First-principles data

| formula | case | functional | density of states within about 0.2 eV of the Fermi energy [states/eV per atom] | isotropically averaged Drude plasma energy [eV] | ħω_p,ab [eV] | c-axis unscreened plasma energy [eV] | direction-averaged ρλ [10⁻¹⁶ Ω m²] | basal-plane ρλ [10⁻¹⁶ Ω m²] |
|---|---|---|---|---|---|---|---|---|
| perovskite Ti$_{3}$AlC | under biaxial strain of -2.25% in the (001) plane | DFT (r2SCAN) | 0.577 | 3.259 | 3.090 | 3.574 | 15.27 | 16.82 |